Simulation summary

r²SCAN+rVV10 gives monoclinic AgCuLu2Te4 (Cm) a total spin moment per formula unit of 0.00 μB.
r2SCAN gives filled skutterudite Co4P12Yb a total spin moment per formula unit of 0.91 μB.